Calculated properties

Within r2SCAN meta-GGA, monoclinic Pd₈Al₂Ge (space group C2/m) is found to have a shear modulus of elasticity of 19.8 GPa, an E of 56.3 GPa, a Poisson's ratio σ of 0.42, a volumetric mass density of 9.93 g/cm³, a hydrostatic bulk modulus of 83.2 GPa and a universal anisotropy index A^U of 17.

Within r2SCAN+rVV10, Ba2Sr2Sb2O (space group I4/mmm) is found to have a shear modulus of elasticity of 27.7 GPa, an E of 68.4 GPa, a Poisson's ratio σ of 0.24, a volumetric mass density of 5.15 g/cm³, a hydrostatic bulk modulus of 43.1 GPa and a universal anisotropy index A^U of 0.34.

tetragonal KBa₃Sn₂TaO₁₀ (space group P4/mmm) was studied in r2SCAN meta-GGA, where its shear modulus of elasticity equals 69 GPa and its E equals 175 GPa.

Within r2SCAN meta-GGA, orthorhombic Zr₃Cu₄Si₄ (space group Immm) is found to have a shear modulus of elasticity of 92.5 GPa, an E of 232 GPa, a Poisson's ratio σ of 0.25, a volumetric mass density of 6.51 g/cm³, a hydrostatic bulk modulus of 156 GPa and a universal anisotropy index A^U of 0.27.